First-principles data

Calculations on tetragonal intermetallic ScW₂Al₄ in I4/mmm with DFT (PBEsol) yield a B0 of 154 GPa.
With DFT (r2SCAN), we obtain for ilmenite silver bismuthate a B0 of 90 GPa.
With DFT (r2SCAN), we obtain for Pt6B in Fddd a B0 of 248 GPa.
With DFT (r2SCAN), we obtain for tetragonal BiOF (bismuth oxyfluoride) in I4̄ a B0 of 27 GPa.